formula; space group; system; method; remark; result
LaYGe2; Amm2; -; SevenNet-l3i5 (machine-learned potential); -; "shear modulus (VRH average) 27.33 GPa; Hill-averaged Young's modulus 72.19 GPa; isotropic Poisson ratio (VRH) 0.321; vL (polycrystal) 4.107 km/s; S-wave velocity of the polycrystalline material 2.110 km/s; θD from the mean sound velocity 239.9 K"
Y3Pt2PdIn2Sn; Amm2, orthorhombic; -; r2SCAN; doubtful; mean density of states in a window of roughly ±0.2 eV centred on EF 0.434 states/eV per atom
CuAlSe2; P4_2/m, tetragonal; biaxial ε∥ = +0.75%, (001) plane; r2SCAN; -; wavenumber of the lowest-lying optical phonon at the Brillouin zone centre (negative if imaginary) 49.99 cm^-1
ScPd2; Fddd, orthorhombic; -; PET-OMat-S (machine-learned potential); -; E_form -0.84 eV per atom
Sr4Zn3Ge; Amm2; -; r2SCAN; -; volume 30.7 A^3/atom
BeB2C2; Pmmn, orthorhombic; -; HSE06; -; "electronic dielectric constant 7.61; real part of the refractive index 2.76; birefringence magnitude 0.498; below-gap reflectance 0.219; electronic contribution to the polarizability 6.39 Å³ per formula unit"
Pd3Ni; C2/m, monoclinic; Pt_Pd (site 1 of 3), 1 in every 24 substituted; N12; -; "mean density of states in a window of roughly ±0.4 eV centred on EF 1.591 states/eV per atom; spin polarization around the Fermi energy -36.60 %; net spin magnetic moment per cell 12.09 μ_B; largest atomic spin magnetic moment 0.752 μ_B"
Rb2Ca(CO3)2; R-3m, rhombohedral; -; r2SCAN; -; "energy above hull (E_hull) 0.0 meV per atom; cohesive energy of the solid 5.42 eV per atom; density ρ 3.41 g/cm^3"
Na2Zn2Si2O7; Ama2; -; r2SCAN; -; "EFG Vzz (Zn) 5.84 ×10²¹ V/m²; (Vxx − Vyy)/Vzz at the Zn site 0.91; magnitude of CQ(Zn) 17.2 MHz; frequency of the uppermost Zn NQR line 4.62 MHz; EFG Vzz (Si) 2.03 ×10²¹ V/m²; (Vxx − Vyy)/Vzz at the Si site 0.83"
FeV2O6; C2/c, monoclinic; -; r2SCAN+U; -; "Neel temperature 10 K; T_ord (mean field) 19 K; Weiss temperature θW 9.6 K; energy width of the spin-wave spectrum 4.5 meV; maximum spin-wave velocity 0.44 km/s"
LaAgOTe; P4/nmm, tetragonal; O_Te, in the growth regime where the defect forms most readily; r2SCAN with HSE06 band edges; -; formation energy with the Fermi level at midgap 1.18 eV
CaCu9Sn4; I4/mcm, tetragonal; -; r2SCAN; -; "average QTAIM charge of Ca 1.45 e; average QTAIM charge of Cu -0.17 e; average QTAIM charge of Sn 0.02 e"
KCeCr2O8; P-3m1, trigonal; -; r2SCAN+U; -; "electron density-of-states effective mass 4.3 m₀; effective conduction band density of states (300 K) 2.3e+20 per cm³; E(next same-spin CB) − E(lowest CB) 0.00 eV; E_CBM(opposite spin) − E_CBM 0.03 eV; mh* (DOS) 28 m₀; NV (300 K) 3.7e+21 per cm³"
ordered Mg0.5Zn0.5Te; Pmn2_1, orthorhombic; -; r2SCAN+rVV10 and r2SCAN; -; "C44 24.5 GPa; C55 24.1 GPa; C66 10.8 GPa"
AgPdSn; Amm2, orthorhombic; in the AgInSn lattice; HSE06; -; calculated bandgap 0.00 eV
Cs2SrBr2Cl2; I4/mmm, tetragonal; -; r2SCAN + spin-orbit coupling; -; electronic band gap at the r2SCAN+SOC level 5.13 eV
Ag2SnSeTe2; Cmc2_1, orthorhombic; -; PET-OMat-S (machine-learned potential); -; compression modulus 38 GPa
TaGaAl2 (001) surface; I-4m2, tetragonal; -; r2SCAN; -; surface energy σ 1.98 J/m²
K2Na2SSe; P4mm, tetragonal; As_S, 1 in every 4 substituted; HSE06; doubtful: differences from other cells or methods may come from unequal k-meshes, smearings or other settings; largest atomic spin magnetic moment 0.359 μ_B
gahnite (ZnAl2O4); -; -; evGW0 from r2SCAN; -; smallest direct gap from eigenvalue self-consistent GW0 7.61 eV
Sr2IrPt3Sb4; P-4m2, tetragonal; -; r2SCAN; -; DOS at the Fermi level 0.57 per eV per atom
Ca2Fe2O5; Ima2, orthorhombic; -; r2SCAN+U; -; "C44 54.9 GPa; C55 63.4 GPa; C66 68.8 GPa"
ZnIn; P6_3/mmc, hexagonal; -; r2SCAN; -; "imaginary part of the interband dielectric function at 3 eV 6.1; imaginary part of the interband dielectric function at 5 eV 1.9"
YLuO2H2; P-4m2, tetragonal; -; MACE-MPA-0 (machine-learned potential); -; "elastic constant C44 67.86 GPa; isotropic Poisson ratio (VRH) 0.266; vL (polycrystal) 5.839 km/s; S-wave velocity of the polycrystalline material 3.297 km/s; θD from the mean sound velocity 481.0 K"